Calculated properties

crystal, space group, case, theory, remark, result
strontium ye'elimite (Sr₄Al₆O₁₂(SO₄)), "I-43m, no. 217", conduction electrons, r2SCAN + spin-orbit coupling, -, highest power factor over relaxation time (300 K) 3.0 ×10¹⁰ W/(m K² s); highest power factor over relaxation time (600 K) 8.2 ×10¹⁰ W/(m K² s); highest power factor over relaxation time (900 K) 15 ×10¹⁰ W/(m K² s)
lithium platinum hydride (Li₂PtH₆), "Fm-3m, no. 225", positive charge carriers (holes), r2SCAN + spin-orbit coupling, -, highest power factor over relaxation time (300 K) 59 ×10¹⁰ W/(m K² s); highest power factor over relaxation time (600 K) 100 ×10¹⁰ W/(m K² s); highest power factor over relaxation time (900 K) 130 ×10¹⁰ W/(m K² s)
InOBr, "Pmmn, no. 59", conduction electrons, r2SCAN + spin-orbit coupling, -, highest power factor over relaxation time (300 K) 2.2 ×10¹⁰ W/(m K² s); highest power factor over relaxation time (600 K) 6.0 ×10¹⁰ W/(m K² s); highest power factor over relaxation time (900 K) 11 ×10¹⁰ W/(m K² s)
CdCl2-type CdBr₂, -, conduction electrons, HSE06 + spin-orbit coupling, -, highest power factor over relaxation time (300 K) 2.2 ×10¹⁰ W/(m K² s); highest power factor over relaxation time (600 K) 5.9 ×10¹⁰ W/(m K² s); highest power factor over relaxation time (900 K) 14 ×10¹⁰ W/(m K² s)
CuAlGeTe₄, "I-4, no. 82", conduction electrons, r2SCAN + spin-orbit coupling, "The undoped crystal's own electrons and holes change the coefficient by 10 μV/K or more up to 10¹⁸ per cm³ at 300 K, up to 10¹⁹ at 600 K and up to 10²⁰ at 900 K, and the second set's often at heavier doping and lower temperature too. Those values, of which some even have their sign reversed, hang on the gap, and on giving electrons and holes the same relaxation time. r2SCAN usually makes a gap too narrow. HSE06 gives these bands a gap of 0.56 eV", highest power factor over relaxation time (300 K) 4.4 ×10¹⁰ W/(m K² s); highest power factor over relaxation time (600 K) 15 ×10¹⁰ W/(m K² s); highest power factor over relaxation time (900 K) 26 ×10¹⁰ W/(m K² s)
barium antimonide (BaSb), "P-62m, no. 189", conduction electrons, r2SCAN + spin-orbit coupling, "The undoped crystal's own electrons and holes change the coefficient by 10 μV/K or more up to 10¹⁹ per cm³ at 600 K and up to 10¹⁹ at 900 K, and the second set's often at heavier doping and lower temperature too. Those values hang on the gap, and on giving electrons and holes the same relaxation time. r2SCAN usually makes a gap too narrow. HSE06 gives these bands a gap of 0.50 eV", "highest power factor over relaxation time (with a coefficient of at least 100 microvolt per K, 300 K) 12 ×10¹⁰ W/(m K² s); highest power factor over relaxation time (with a coefficient of at least 100 microvolt per K, 600 K) 46 ×10¹⁰ W/(m K² s)"
Na(H₃PO₄)(HSO₄), "P2₁, no. 4", positive charge carriers (holes), HSE06 + spin-orbit coupling, "The holes are so heavy that they may hop rather than move in bands, which the calculation assumes", highest power factor over relaxation time (300 K) 6.1 ×10¹⁰ W/(m K² s); highest power factor over relaxation time (600 K) 5.7 ×10¹⁰ W/(m K² s); highest power factor over relaxation time (900 K) 5.4 ×10¹⁰ W/(m K² s)
trirutile MgTa₂O₆, -, conduction electrons, HSE06 + spin-orbit coupling, -, highest power factor over relaxation time (300 K) 16 ×10¹⁰ W/(m K² s); highest power factor over relaxation time (600 K) 30 ×10¹⁰ W/(m K² s); highest power factor over relaxation time (900 K) 39 ×10¹⁰ W/(m K² s)
La₆Al₂GeS₁₄, "P3, no. 143", positive charge carriers (holes), r2SCAN + spin-orbit coupling, -, highest power factor over relaxation time (300 K) 4.9 ×10¹⁰ W/(m K² s); highest power factor over relaxation time (600 K) 12 ×10¹⁰ W/(m K² s); highest power factor over relaxation time (900 K) 16 ×10¹⁰ W/(m K² s)
Na2PdF4, P21/c, holes, r2SCAN + spin-orbit coupling, -, highest power factor over relaxation time (300 K) 22 ×10¹⁰ W/(m K² s); highest power factor over relaxation time (600 K) 31 ×10¹⁰ W/(m K² s); highest power factor over relaxation time (900 K) 35 ×10¹⁰ W/(m K² s)
BaAg₂GeSeS₃, "Cm, no. 8", positive charge carriers (holes), HSE06 + spin-orbit coupling, -, "highest power factor over relaxation time (with a coefficient of at least 100 microvolt per K, 300 K) 3.0 ×10¹⁰ W/(m K² s); highest power factor over relaxation time (with a coefficient of at least 100 microvolt per K, 600 K) 8.4 ×10¹⁰ W/(m K² s); highest power factor over relaxation time (with a coefficient of at least 100 microvolt per K, 900 K) 18 ×10¹⁰ W/(m K² s)"
SrPt₃Al₂ intermetallic, "P6/mmm, no. 191", conduction electrons, HSE06 + spin-orbit coupling, -, highest power factor over relaxation time (300 K) 1.4 ×10¹⁰ W/(m K² s); highest power factor over relaxation time (600 K) 1.9 ×10¹⁰ W/(m K² s); highest power factor over relaxation time (900 K) 2.8 ×10¹⁰ W/(m K² s)
barium strontium bismuth oxide (BaSr₃Bi₄O₁₂), "P1, no. 1", conduction electrons, r2SCAN + spin-orbit coupling, "The undoped crystal's own electrons and holes change the coefficient by 10 μV/K or more up to 10¹⁸ per cm³ at 600 K and up to 10¹⁹ at 900 K, and the second set's often at heavier doping and lower temperature too. Those values hang on the gap, and on giving electrons and holes the same relaxation time. r2SCAN usually makes a gap too narrow. HSE06 gives these bands a gap of 0.96 eV", highest power factor over relaxation time (300 K) 6.1 ×10¹⁰ W/(m K² s); highest power factor over relaxation time (600 K) 21 ×10¹⁰ W/(m K² s); highest power factor over relaxation time (900 K) 40 ×10¹⁰ W/(m K² s)
trigonal HoH₃, -, conduction electrons, r2SCAN + spin-orbit coupling, "The undoped crystal's own electrons and holes change the coefficient by 10 μV/K or more up to 10¹⁹ per cm³ at 300 K, up to 10²⁰ at 600 K and up to 10²⁰ at 900 K, and the second set's often at heavier doping and lower temperature too. Those values, of which some even have their sign reversed, hang on the gap, and on giving electrons and holes the same relaxation time. r2SCAN usually makes a gap too narrow. In the DFT code and without spin-orbit coupling, HSE06 gives these bands a gap of 0.18 eV", "highest power factor over relaxation time (with a coefficient of at least 100 microvolt per K, 900 K) 11 ×10¹⁰ W/(m K² s)"
silver cadmium aluminum oxide (AgCd₂AlO₄), "I-42m, no. 121", conduction electrons, HSE06 + spin-orbit coupling, -, highest power factor over relaxation time (300 K) 2.2 ×10¹⁰ W/(m K² s); highest power factor over relaxation time (600 K) 6.0 ×10¹⁰ W/(m K² s); highest power factor over relaxation time (900 K) 11 ×10¹⁰ W/(m K² s)
NdPdBi, F-43m, holes, r2SCAN + spin-orbit coupling, "The undoped crystal's own electrons and holes change the coefficient by 10 μV/K or more up to 10¹⁹ per cm³ at 300 K, up to 10¹⁹ at 600 K and up to 10²⁰ at 900 K, and the second set's often at heavier doping and lower temperature too. Those values, of which some even have their sign reversed, hang on the gap, and on giving electrons and holes the same relaxation time. In the DFT code and without spin-orbit coupling, HSE06 gives these bands a gap of 0.35 eV", highest power factor over relaxation time (300 K) 4.2 ×10¹⁰ W/(m K² s); highest power factor over relaxation time (600 K) 11 ×10¹⁰ W/(m K² s); highest power factor over relaxation time (900 K) 18 ×10¹⁰ W/(m K² s)